First-principles data

| formula | space group | functional | result |
|---|---|---|---|
| LaPdZnGe$_2$ | I$\bar{4}$m2 | r2SCAN | unscreened plasma energy of free electrons 4.15 eV; least unscreened plasma energy over polarisations 3.72 eV; lowest plasmon 14.76 eV; interband onset 0.43 eV; sunlight absorbed by an opaque piece 46 %; daylight through a 10 nm film 26 % |
| Sc$_3$Cu$_3$Zn$_8$ | Immm | r2SCAN | unscreened plasma energy of free electrons 4.20 eV; least unscreened plasma energy over polarisations 3.92 eV; lowest plasmon 13.19 eV; plasmonic quality −ε1/ε2 at 633 nm 0.69; sunlight absorbed by an opaque piece 34 %; daylight through a 10 nm film 33 % |
| LaY$_2$Al | Immm | r2SCAN | unscreened plasma energy of free electrons 3.20 eV; least unscreened plasma energy over polarisations 2.88 eV; lowest plasmon 11.67 eV; plasmonic quality −ε1/ε2 at 633 nm 0.11; sunlight absorbed by an opaque piece 41 %; daylight through a 10 nm film 23 % |
| ZrTaSb | I4/mmm | r2SCAN | unscreened plasma energy of free electrons 3.36 eV; least unscreened plasma energy over polarisations 2.51 eV; lowest plasmon 18.54 eV; sunlight absorbed by an opaque piece 46 %; daylight through a 10 nm film 22 %; width of hyperbolic range 0.00 eV |
| Sc4Pt2In | P63/mmc | r2SCAN | unscreened plasma energy of free electrons 2.50 eV; least unscreened plasma energy over polarisations 2.19 eV; lowest plasmon 12.76 eV; plasmonic quality −ε1/ε2 at 633 nm 0.34; sunlight absorbed by an opaque piece 43 %; daylight through a 10 nm film 41 % |
| FeCu5Al2 | P4/mmm | r2SCAN | unscreened plasma energy of free electrons 6.72 eV; least unscreened plasma energy over polarisations 6.27 eV; lowest plasmon 17.10 eV; plasmonic quality −ε1/ε2 at 633 nm 0.89; sunlight absorbed by an opaque piece 30 %; daylight through a 10 nm film 33 % |
| La$_3$YAl$_8$ | P3m1 | r2SCAN | unscreened plasma energy of free electrons 3.34 eV; least unscreened plasma energy over polarisations 3.23 eV; lowest plasmon 13.34 eV; plasmonic quality −ε1/ε2 at 633 nm 0.07; sunlight absorbed by an opaque piece 37 %; daylight through a 10 nm film 15 % |
| Sc12Ni6P | Im-3 | r2SCAN | unscreened plasma energy of free electrons 1.73 eV; lowest plasmon 13.64 eV; sunlight absorbed by an opaque piece 46 %; daylight through a 10 nm film 24 %; mean interband ε2 from 800 to 2500 nm 36 |